Simulation summary

SiO2, F migration by the vacancy mechanism, α-quartz, on O's site, paired with a vacancy of O, charge +1 by HSE06 (remark: r2SCAN's barrier changed by +0.31 eV from the smaller supercell to the larger, so it may not be converged in the cell's size; The r2SCAN search in 72 sites also met a path whose top is at only about 4.1 eV; At the highest saddle the closed shell isn't the lowest electronic state; this method missed its lab check) → migration energy E$_{m}$ for 3D transport 5.08 eV
cubic MgO$_{2}$, V$_{Mg}$ migration, ion charge: 2, path: the easiest by HSE06 on a learned potential's paths → activation barrier for hopping 1.84 eV
monoclinic HfO$_{2}$, diffusion of interstitial In, q=+3 by HSE06 → E$_{mig}$ within the ($\bar{1}$ 0 2) plane 2.35 eV
GaP, migration of the As$_{P}$–V$_{P}$ pair, q=-1 by HSE06 → migration barrier for 3D percolation 2.59 eV, highest saddle-point energy for solute jumps 2.37 eV
trigonal Nb$_{6}$Mg$_{3}$O$_{11}$ (space group P$\bar{3}$m1), V$_{Mg}$ migration, ion charge: 2, path: the easiest by HSE06 on a learned potential's paths → activation barrier for hopping 1.18 eV
SnO2 (space group P42/mnm), Fe migration by the interstitial mechanism, rutile, charge +2, unpaired electrons: 4 by HSE06 (remark: In r2SCAN, at the highest saddle, a mostly filled level lies 0.29 eV above the host's conduction edge, so with that method's gap the defect may not hold this charge there) → ΔE$_{m}$ ([0 0 1] direction) 0.44 eV
TiO2, Cl migration by the vacancy mechanism, anatase, on O's site, paired with a vacancy of O, charge +3 by r²SCAN (remark: The r2SCAN search in 96 sites also met a path whose top is at only about 1.5 eV; this method missed its lab check) → migration energy E$_{m}$ for 3D transport 1.84 eV
InP, Se migration by the vacancy mechanism, zinc-blende, on P's site, paired with a vacancy of P, charge 0 by r²SCAN (remark: this method missed its lab check) → migration energy E$_{m}$ for 3D transport 2.21 eV
tetragonal ordered Zr$_{1.5}$Ti$_{0.5}$Cu (space group P4mm), V$_{Zr}$ migration, path: the easiest by r2SCAN on a learned potential's paths → activation barrier for hopping 0.60 eV
cuprite Cu$_{2}$O, diffusion of interstitial In, q=+1 by r²SCAN → migration barrier for 3D percolation 0.39 eV
CdTe, diffusion of interstitial F, q=-1 by RPA+ on r2SCAN's orbitals (remark: this method missed its lab check) → migration energy E$_{m}$ for 3D transport 0.97 eV
bixbyite Sc$_{2}$O$_{3}$, migration of the Cl$_{O}$–V$_{O}$ pair, q=+3 by r²SCAN → migration barrier for 3D percolation 2.08 eV, highest saddle-point energy for solute jumps 2.08 eV
In2O3 (space group Ia-3), Hf migration by the vacancy mechanism, bixbyite, on In's site, paired with a vacancy of In, charge -2 by r²SCAN → migration barrier for 3D percolation 2.98 eV, highest saddle-point energy for solute jumps 2.98 eV
zincblende BN, diffusion of interstitial Ni, q=0 by RPA+ on HSE06's orbitals (remark: this method missed its lab check) → migration energy E$_{m}$ for 3D transport 1.27 eV
bismuthinite (Bi2S3) (space group Pnma), S migration by the vacancy mechanism, charge: -2, path: the easiest by r2SCAN+rVV10 on a learned potential's paths → activation barrier for hopping 0.51 eV
rutile GeO$_{2}$, diffusion of interstitial Ar, q=0 by RPA+ on r2SCAN's orbitals (remark: this method missed its lab check) → barrier height for migration in the [0 0 1] direction 0.18 eV
wurtzite BeO, diffusion of interstitial F, q=-1 by r²SCAN (remark: this method missed its lab check) → E$_{mig}$ (within the (0 0 1) plane) 0.53 eV
MgO, migration of the Sn$_{Mg}$–V$_{Mg}$ pair, q=0 by r²SCAN → migration barrier for 3D percolation 3.00 eV, highest saddle-point energy for solute jumps 3.00 eV
ZnSe, diffusion of interstitial Ca, q=+2 by HSE06 → migration barrier for 3D percolation 1.08 eV
orthorhombic Cu$_{3}$AsS$_{4}$ (space group Pmn2$_{1}$), V$_{Cu}$ migration, ion charge: 1, path: the easiest by HSE06 on a learned potential's paths → activation barrier for hopping 0.77 eV
BaZrWO6 (space group P-31c), O migration by the vacancy mechanism, charge: -2, path: the easiest by HSE06 on a learned potential's paths → activation barrier for hopping 1.17 eV
TiN, migration of the Si$_{Ti}$–V$_{Ti}$ pair by r²SCAN (remark: The lowest form has the vacancy as far from the guest as the definition allows, so they may repel, and be kept together only by the definition) → migration barrier for 3D percolation 3.73 eV, highest saddle-point energy for solute jumps 1.52 eV
Si2N2O, Ni migration by the interstitial mechanism, orthorhombic, charge 0 by r²SCAN (remark: this method missed its lab check) → barrier height for migration in the [0 0 1] direction 0.66 eV
corundum Al$_{2}$O$_{3}$, diffusion of interstitial C, q=+4 by RPA+ on HSE06's orbitals (remark: r2SCAN's barrier changed by +0.65 eV from the smaller supercell to the larger, so it may not be converged in the cell's size; r2SCAN's value in the smaller cell, where this and the later corrections are taken, differs from the larger cell's by 0.65 eV; this method missed its lab check) → migration energy E$_{m}$ for 3D transport 4.11 eV
β-Si$_{3}$N$_{4}$, diffusion of interstitial Hf, q=+2, unpaired electrons: 2 by r²SCAN (remark: this method missed its lab check) → barrier height for migration in the [0 0 1] direction 0.63 eV
Ga2O3, Pt migration by the interstitial mechanism, β-phase, charge +2 by r²SCAN (remark: this method missed its lab check) → barrier height for migration in the [0 1 0] direction 1.21 eV
ZnO, migration of the Cd$_{Zn}$–V$_{Zn}$ pair, q=-2 by HSE06 → migration barrier for 3D percolation 1.13 eV, highest saddle-point energy for solute jumps 0.49 eV
MgP4 (space group P21/c), Mg migration by the vacancy mechanism, charge: 2, path: the easiest by r2SCAN on a learned potential's paths → activation barrier for hopping 1.84 eV
diamond-cubic C, diffusion of interstitial Br, q=-1 by HSE06 (remark: r2SCAN's barrier changed by +0.36 eV from the smaller supercell to the larger, so it may not be converged in the cell's size; r2SCAN's value in the smaller cell, where this and the later corrections are taken, differs from the larger cell's by 0.38 eV; not checked against measurements) → migration energy E$_{m}$ for 3D transport 5.71 eV
monoclinic In$_{5}$Te$_{6}$ (space group C2/m), V$_{Te}$ migration, path: the easiest by r2SCAN+rVV10 on a learned potential's paths → activation barrier for hopping 1.41 eV
CeCo4B4-type Rh$_{4}$YB$_{4}$, diffusion of interstitial B, path: the easiest by r2SCAN on a learned potential's paths → activation barrier for hopping 0.34 eV
fluorite-type CaF$_{2}$, diffusion of interstitial Co, q=+2, unpaired electrons: 3 by r²SCAN (remark: By the program's test, r2SCAN's top is a crossing of two electronic states, and not a smooth saddle) → migration barrier for 3D percolation 2.58 eV